First-principles data

With r²SCAN+U, we obtain for Na₃Ni₃IO₈ (R3̄m) an effective density of valence states at 300 K of 1.2e+21 per cm³, a distance to the next valence band of its spin of 0.00 eV and a distance to the valence top of the other spin of 0.46 eV.
Calculations on Ca3Ge2P4 (P21/c) with r²SCAN with spin–orbit coupling (remark: The undoped crystal's own electrons and holes change the coefficient by 10 μV/K or more up to 10¹⁸ per cm³ at 900 K, and the second set's often at heavier doping and lower temperature too. Those values hang on the gap, and on giving electrons and holes the same relaxation time. r2SCAN usually makes a gap too narrow. HSE06 gives these bands a gap of 1.37 eV) yield a undoped conductivity over relaxation time (600 K) of 0.00037 ×10¹⁸ per Ω m s and a undoped conductivity over relaxation time (900 K) of 0.016 ×10¹⁸ per Ω m s.
With r2SCAN, we obtain for ZrNi (Pnma) an absorption of a small sphere in water (400 to 700 nm) of 13 μm²/μm³ and an absorption of a small sphere in water (700 to 1350 nm) of 4.9 μm²/μm³.
With r²SCAN with HSE06 band edges, we obtain for an Al interstitial defect (Alᵢ) in beta-Ga₂O₃ (in the growth that favours it most) (remark: further charges may be stable) a formation energy with Fermi level in mid gap of 0.20 eV.
With r2SCAN, we obtain for Bi₃PdO₇ (C222₁) a net moment of 0.00 μB/atom.
With r2SCAN, we obtain for NiSe (R3m) a calculated band gap of 0.00 eV.
With TM, we obtain for a Ni substitutional on Ir (Ni_Ir) (site 3 of 3) in Ca₂Ir₅B₄ (Fmmm) (1 in 15) (remark: doubtful: it includes the strain energy of another functional's geometry) a substitution energy of 0.59 eV.
Calculations on CaCrTeO₆ (P3̄1c) with r2SCAN yield a mean spins with what they induce (Cr) of 1.98 μB.
With r²SCAN+D3(BJ), we obtain for BaSb₂O₆ (C2/m) a mean electronic relative permittivity of 3.403 and a long-wavelength refractive index (mean over directions) of 1.845.
Calculations on cubic NaCl (100) on a tetragonal HgCdTe₂ (100) [zincblende (110)] substrate with r²SCAN+rVV10 yield a work of separation of 0.160 J/m², a shortest distance across of 3.28 Å and an interface dipole of 0.112 eV.
With r2SCAN, we obtain for Ag₃Au₃H₄F₂ (Cm) a mean electronic relative permittivity of 9.654 and a long-wavelength refractive index (mean over directions) of 3.107.
With LDA, we obtain for Ru₂Si (Fm3̄m) a lowest optical phonon at the zone centre (negative if imaginary) of 194.3 cm⁻¹.
With r²SCAN+rVV10, we obtain for Ia-3d Y3Al5O12(110) on Cmme Pb2OClF(001) a shortest distance across of 1.74 Å.
With r2SCAN, we obtain for CaPdZn2 (Cmcm) a mean Bader basin volume (Ca) of 13.7 Å³, a mean Bader basin volume (Pd) of 23.5 Å³ and a mean Bader basin volume (Zn) of 18.9 Å³.
Calculations on hexagonal Ru (101̄0) on a tetragonal PbTiO₃ (100) substrate with r²SCAN+rVV10 (remark: this method failed a lab check: work of separation) yield a work of separation of 2.07 J/m².
Calculations on MnNb2S6 (C2/m) (at 600 K) with r²SCAN+rVV10 yield a median free path (heat carriers) of 39 nm, a median speed (heat carriers) of 3.1 km/s and a median lifetime (heat carriers) of 11 ps.